Calculated properties

With mBEEF, we obtain for CoPd2Zn (space group P4mm) a unit cell volume of 54.13 Å³ and a number of formula units Z of 1.

Calculations on AsSI (space group Pnma) with rev-vdW-DF2 yield a cell volume of 324.7 Å³, a number of formula units Z of 4 and a volume per atom of 27.06 Å³.

Calculations on Zr2MoSiC4 (space group P3m1) with MACE-MPA-0 (machine-learned potential) yield a unit-cell volume (8 atoms) of 113.3 Å³.

Calculations on Ti3Ni2Ga (space group P4/mmm) with HSE06 yield a unit cell volume (Z = 1) of 84.96 Å³.

Calculations on Y6AgIn3 (space group P21/m) with r2SCAN yield a volume of the unit cell of 546.6 Å³ and a number of atoms in the cell of 20.

With HSE06, we obtain for BaZnCdGa2 (space group Imm2) a unit-cell volume (Z = 2) of 240.3 Å³.

Calculations on K2Li2SeS (space group P4mm) with r2SCAN yield a volume of the conventional unit cell of 137.6 Å³ and a number of formula units Z of 1.

Calculations on fluorite-type CoSi2 with vdW-DF3-opt2 yield a unit cell volume (Z = 4) of 152.5 Å³.

With r2SCAN, we obtain for ScZn2Ge (space group P4/mmm) a unit cell volume of 65.28 Å³ and a number of formula units Z of 1.

Calculations on Nb4CuSiSb2 (space group I4/mcm) with r2SCAN yield a unit cell volume (32 atoms) of 555.8 Å³.

Calculations on PbSe (space group R3m) with PBEsol yield a unit-cell volume (hexagonal axes, 36 atoms) of 1182 Å³.

With r2SCAN, we obtain for AuGaSiF6 (space group P3) a cell volume (Z = 8) of 1092 Å³.